When IrVTi$_3$ (space group Pm$\bar{3}$m, cubic) is calculated with r2SCAN+SOC, the μ₀M_spin is 0.19 T.
When Ru$_2$Si on Ge (110) is calculated with r2SCAN with HSE06 band edges, the n-SBH is 0.45 eV and the p-SBH is 0.20 eV.